DFT results

1. Na2Pt2In (C2/c): r2SCAN unit cell volume 443.0 Å³, number of atoms in the cell 20
2. Hf2PdSb3 (P-4m2): PBEsol unit cell volume 128.9 Å³, number of formula units Z 1, volume per atom 21.49 Å³
3. BAl2P3 (P3m1): PBEsol unit cell volume 104.7 Å³, number of atoms in the cell 6
4. Zr3NbC2N2 (P-6m2): LDA cell volume 93.32 Å³, number of formula units Z 1
5. Ti2V2O7 (P-1): r²SCAN+U unit cell volume 230.3 Å³, number of formula units Z 2
6. Co2Pt5Ge3Si5 (R3m): PET-OMat-S (machine-learned potential) unit cell volume (hexagonal axes, 45 atoms) 741.9 Å³, volume per atom 16.49 Å³
7. monoclinic In2Ge2O7: PBE unit cell volume (Z = 2) 298.7 Å³, volume per atom 13.58 Å³
8. Ta2WCrP4 (P3m1): PBEsol conventional cell volume 114.4 Å³, number of formula units Z 1
9. AuAlSe2O8 (C2/m): rMS-RPBEl volume of the unit cell 398.3 Å³, number of formula units Z 2, volume per atom 16.60 Å³
10. KPtTe2 (C2/m): PBE cell volume 508.5 Å³, number of atoms in the cell 16
11. SnGeSi2O8 (C2/m): SevenNet-0 (machine-learned potential) unit cell volume 228.7 Å³, number of formula units Z 2
12. TaNbS4 (P2/m): optB88-vdW cell volume V 118.3 Å³, number of formula units Z 1
13. Rh (Fm-3m): PET-OMAD-S (machine-learned potential) unit cell volume (4 atoms) 53.91 Å³
14. Ni5PdGe3 (Amm2): r2SCAN cell volume 222.5 Å³, number of atoms in the cell 18
15. ScRhZn4 (F-43m): PBEsol volume of the unit cell 338.4 Å³, number of atoms in the cell 24
16. ZnCdSe2 (P4/mmm): BEEF-vdW unit cell volume 89.50 Å³, number of formula units Z 1, volume per atom 22.38 Å³
17. Pd3Cu (I4/mmm): PBE volume of the conventional unit cell (8 atoms) 118.1 Å³, volume per atom 14.76 Å³
18. Yb3PtN (Pm-3m): r²SCAN+rVV10 cell volume V (5 atoms) 98.65 Å³
19. GeGa2Te4 (R-3m): r²SCAN+rVV10 unit-cell volume (hexagonal axes) 568.0 Å³, number of formula units Z 3
20. Be2Cd3STe4 (R3m): rMS-RPBEl cell volume (hexagonal axes) 860.6 Å³, number of formula units Z 3, volume per atom 28.69 Å³
21. Lu2Bi2AsCl (P3m1): PBE+D3(BJ) volume of the unit cell (12 atoms) 328.8 Å³, volume per atom 27.40 Å³
22. D022 TiAl3: PBE unit-cell volume 127.5 Å³, number of formula units Z 2
23. NbAsBr (P3m1): PBE+D3(BJ) unit cell volume 63.32 Å³, number of formula units Z 1
24. demicheleite-(Cl) (BiSCl) (Pnma): PBE+D3(BJ) unit cell volume 303.3 Å³, number of formula units Z 4, volume per atom 25.28 Å³
25. ZnInAlO4 (Imma): PET-MAD-S 1.6 (machine-learned potential) unit-cell volume (Z = 4) 309.1 Å³
26. TiZr4In (P2/m): PET-OMat-S (machine-learned potential) unit-cell volume 131.3 Å³, number of atoms in the cell 6
27. Os2PO5 (I41/amd): PET-MAD-S 1.6 (machine-learned potential) conventional cell volume 371.9 Å³, number of formula units Z 4, volume per atom 11.62 Å³
28. Ti2HfCN2 (P-3m1): SevenNet-l3i5 (machine-learned potential) unit cell volume 63.73 Å³, number of atoms in the cell 6
29. W2B3 (Imm2): HSE12s volume of the unit cell (Z = 2) 95.63 Å³
30. YTiInGa (F-43m): PBEsol (remark: not the ground state) unit cell volume (16 atoms) 326.6 Å³
31. Ca2NiAuIn4 (Amm2): HSE06 conventional cell volume (16 atoms) 364.3 Å³
32. baddeleyite-type HfO2: r2SCAN unit-cell volume (12 atoms) 136.5 Å³